Task: estimate the MACE-MPA-0 (machine-learned potential) result for ordered Cs0.5Rb0.5CdSb0.5As0.5 in No. 1.
Answer: unit cell volume 843.9 Å³, number of atoms in the cell 24 and volume per atom 35.16 Å³

Task: estimate the r²SCAN+rVV10 result for C18H6Br2N2O2 in P21/c.
Answer: unit-cell volume 690.6 Å³ and number of formula units Z 2

Q: What does GGA-PBE give for zircon-type lutetium vanadate in No. 141?
A: The unit cell volume is 315.0 Å³ and the number of formula units Z is 4.

Q: What does r²SCAN give for δ-TiH2 in Fm-3m?
A: The unit cell volume is 85.43 Å³, the number of atoms in the cell is 12 and the volume per atom is 7.119 Å³.

Task: estimate the r²SCAN+rVV10 result for HgInAsSe in No. 160.
Answer: volume of the conventional unit cell (hexagonal axes, Z = 3) 342.5 Å³ and volume per atom 28.54 Å³

Task: estimate the HSE result for WMoO6 in R3m.
Answer: conventional cell volume (hexagonal axes) 335.3 Å³ and number of formula units Z 3

Q: What does r²SCAN give for alpha-Sr2CrO4?
A: The conventional cell volume is 181.3 Å³ and the number of atoms in the cell is 14.

Task: estimate the SOGGA result for YHf2Al4 in I4/mmm.
Answer: unit cell volume 275.4 Å³ and number of formula units Z 2

Q: What does r²SCAN give for LiNH2SO3 in No. 29?
A: The cell volume V is 678.4 Å³ and the number of formula units Z is 8.

Task: estimate the HSE12s result for IrRh2Al3 in No. 123.
Answer: volume of the conventional unit cell 78.16 Å³, number of atoms in the cell 6 and volume per atom 13.03 Å³

Q: What does r²SCAN give for SrCaGe in Pnma?
A: The volume of the conventional unit cell (Z = 4) is 366.2 Å³.

Q: What does r²SCAN give for BaPd2InAl in No. 129?
A: The unit-cell volume is 228.4 Å³ and the number of formula units Z is 2.

Task: estimate the r²SCAN result for CaAg2Au4Ga in No. 166.
Answer: unit cell volume (hexagonal axes, Z = 3) 445.4 Å³ and volume per atom 18.56 Å³

Q: What does r²SCAN+U give for AlVMo2O6 in No. 155?
A: The cell volume V (hexagonal axes, 60 atoms) is 634.8 Å³.

Task: estimate the HSE result for Pb4SnSe5 in No. 12.
Answer: unit cell volume 579.2 Å³, number of atoms in the cell 20 and volume per atom 28.96 Å³

Q: What does r²SCAN give for Tl3InSb2Te2Se4 in No. 12?
A: The volume of the conventional unit cell is 723.8 Å³, the number of atoms in the cell is 24 and the volume per atom is 30.16 Å³.

Task: estimate the GGA-PBEsol result for Zn3Cd in No. 44.
Answer: cell volume 129.0 Å³ and number of formula units Z 2

Task: estimate the GGA-PBEsol result for Zr6VTe2 in No. 189.
Answer: unit cell volume 187.9 Å³ and number of atoms in the cell 9

Q: What does r²SCAN+rVV10 give for Ca2CoO2Br2 in I4/mmm?
A: The volume of the unit cell (Z = 2) is 253.1 Å³.

Task: estimate the r²SCAN result for CaPd2P2 in No. 139.
Answer: cell volume 166.6 Å³ and number of formula units Z 2

Task: estimate the r²SCAN result for Ca2Pt4Ga3As in No. 115.
Answer: cell volume 186.9 Å³ and number of formula units Z 1

Q: What does SevenNet-l3i5 (machine-learned potential) give for AgAuO3 in No. 9?
A: The unit cell volume (Z = 4) is 275.4 Å³ and the volume per atom is 13.77 Å³.

Q: What does optB88-vdW give for B2 RuGa in Pm-3m?
A: The unit cell volume (Z = 1) is 28.23 Å³.

Q: What does SevenNet-0 (machine-learned potential) give for Nb2Co8NiAl in No. 156?
A: The conventional cell volume (Z = 1) is 146.7 Å³.